Ag3Mo2O8 (No. 166) / DFT-r2SCAN / volume of the conventional unit cell (hexagonal axes): 574.9 Å³ / number of formula units Z: 3
Ba2MgH6 (No. 164) / SevenNet-0 (machine-learned potential) / unit cell volume (Z = 1): 129.9 Å³ / volume per atom: 14.44 Å³
Ge3Si2C (P3m1) / GFN1-xTB (tight binding) / volume of the conventional unit cell (Z = 2): 237.1 Å³
YAl4BN6 (No. 156) / DFT-PBEsol / unit cell volume: 129.4 Å³ / number of formula units Z: 1
SnGe2Si3N8 (No. 5) / rSCAN / volume of the conventional unit cell: 307.9 Å³ / number of atoms in the cell: 28
Li4CoTeO6 (No. 5) / r2SCAN+U / volume of the unit cell: 223.4 Å³ / number of formula units Z: 2 / volume per atom: 9.310 Å³
NaRhSn (Pnma) / DFT-PBEsol / unit cell volume (12 atoms): 245.5 Å³
Sr5Nb4O15 (No. 165) / r2SCANh / unit-cell volume: 635.0 Å³ / number of formula units Z: 2